With rigid-ion Morse (force field), we obtain for SrAl2ZrO6 (space group R32) a unit cell volume (hexagonal axes, Z = 3) of 311.9 Å³ and a volume per atom of 10.40 Å³.
Calculations on SrCa4Si2 (space group I4/mmm) with r²SCAN yield a unit cell volume (154 atoms) of 5279 Å³ and a volume per atom of 34.28 Å³.
Calculations on ZrLu3 (space group Pm-3m) with r²SCAN yield a unit cell volume (4 atoms) of 108.0 Å³ and a volume per atom of 27.00 Å³.
Calculations on Ti5Cd (space group P2/m) with PET-OMat-S (machine-learned potential) yield a unit cell volume of 107.3 Å³ and a number of atoms in the cell of 6.
Calculations on Ba4Sb2O (space group I4mm) with r²SCAN+rVV10 yield a unit cell volume of 504.3 Å³ and a number of atoms in the cell of 14.
With GGA-PBEsol, we obtain for TiZrCl6 (space group Fm-3m) (remark: not the ground state) a unit cell volume of 923.6 Å³, a number of formula units Z of 4 and a volume per atom of 28.86 Å³.
Calculations on Rh9CrNb2 (space group P4/mmm) with r²SCAN yield a unit cell volume of 170.0 Å³ and a number of atoms in the cell of 12.
Calculations on MgCe2Ni2 (space group P4/mbm) with GGA-PBEsol yield a unit cell volume of 196.1 Å³ and a number of formula units Z of 2.
Calculations on Pd3ScCd2 (space group P4/mmm) with GGA-PBEsol yield a unit cell volume of 101.0 Å³, a number of formula units Z of 1 and a volume per atom of 16.83 Å³.
With GGA-PBEsol, we obtain for Mo2VTi2 (space group R-3m) a unit cell volume (hexagonal axes, Z = 3) of 224.6 Å³.
Calculations on rock-salt GeSe (space group Fm-3m) with rSCAN yield a unit cell volume (Z = 4) of 176.6 Å³.
Calculations on FeMn (space group Cmmm) with MEAM (force field) yield a unit cell volume (12 atoms) of 145.4 Å³.
Calculations on Pt2LaAs2 (space group I4/mmm) with DFT-LDA yield a unit cell volume (Z = 2) of 194.5 Å³.
Calculations on Ag2Cu3Ni (space group P-3m1) with OFR2 yield a unit cell volume (Z = 1) of 78.70 Å³.
Calculations on rutile NiF2 with PBE+D3 (remark: D3 may have made this false) yield a unit cell volume (6 atoms) of 67.80 Å³.
With r²SCAN, we obtain for SnCa3Te4 (space group Pm-3m) a unit cell volume (Z = 1) of 258.6 Å³.
Calculations on CaLiP (space group P4/nmm) with LAK yield a unit cell volume (Z = 2) of 115.1 Å³.
Calculations on alpha-LiAlO2 (space group R-3m) with GGA-PBEsol yield a unit cell volume (hexagonal axes) of 96.51 Å³ and a number of formula units Z of 3.
With GGA-PBE, we obtain for CoMoSi (space group F-43m) a unit cell volume (Z = 4) of 170.6 Å³.
Calculations on MgSb2O6 (space group P-31m) with GGA-PBE yield a unit cell volume (Z = 1) of 109.7 Å³.
With GGA-PBE, we obtain for Ca3BN3 (space group P4/mmm) a unit cell volume of 104.2 Å³ and a number of formula units Z of 1.
With rev-vdW-DF2, we obtain for Bi2Ge3O9 (space group P6_3/m) a unit cell volume of 421.8 Å³, a number of formula units Z of 2 and a volume per atom of 15.07 Å³.
Calculations on Sn3Te4 (space group R-3m) with r²SCAN+rVV10 yield a unit cell volume (hexagonal axes) of 691.2 Å³ and a number of formula units Z of 3.
Calculations on TlOBr (space group R-3m) with vdW-DF3-opt2 yield a unit cell volume (hexagonal axes, Z = 6) of 373.7 Å³.